{"formula": "rhombohedral Sb2Te3", "sg": "R-3m", "xc": "rev-vdW-DF2", "conventional cell volume (hexagonal axes) [Å³]": 507.9, "number of atoms in the cell": 15}
{"formula": "hexagonal AlBNAs", "sg": "P-6m2", "xc": "PBE+D3", "volume of the conventional unit cell (Z = 1) [Å³]": 63.11, "volume per atom [Å³]": 15.78}